Simulation summary

TaNb2SiC4 (#156), under an applied pressure of 4.5 GPa
functional: HSE06
D(E) averaged from about 0.2 eV below to about 0.2 eV above EF: 0.234 states/eV per atom

Pt2VS6 (#2)
functional: r2SCAN+rVV10
square root of the per-axis mean-square displacement (MSD) of Pt at 298 K: 0.085 Å
square root of the per-axis mean-square displacement (MSD) of V at 298 K: 0.109 Å
square root of the per-axis mean-square displacement (MSD) of S at 298 K: 0.098 Å